Simulation summary

## tetragonal NbFeAl₂ (space group P4/mmm)
r2SCAN results
Nb 4d projected DOS at the Fermi level (states/eV per Nb atom): 0.62
Fe 3d projected DOS at the Fermi level (states/eV per Fe atom): 0.98
Al 3p projected DOS at the Fermi level (states/eV per Al atom): 0.10